orthorhombic indium monosulfide (010)/rhombohedral KPrTe2 (10-14) interface, lattice match 2 / r²SCAN+rVV10 / W_sep: 0.640 J m-2 / shortest interfacial contact distance: 2.82 Å / potential step due to the interface dipole: 1.75 eV
orthorhombic ruthenium diboride (110)/tetragonal K2HgO2 (001) interface / r²SCAN+rVV10 (remark: this method failed a lab check: work of separation) / W_sep: 0.41 J m-2